Formula, Space group, Method, Net magnetic moment [μB per formula unit]
ZnSiSb2, I-42d, HSE06 hybrid DFT, 0.00